Computed values

Sc$_2$MgGa$_2$ (P4/mbm) | r2SCAN | work of adhesion to the (10$\bar{1}$0) face of GaN calculated with the r²SCAN meta-GGA: 2.18 J/m^2 | wetting ratio on GaN(10$\bar{1}$0) (r2SCAN): 0.75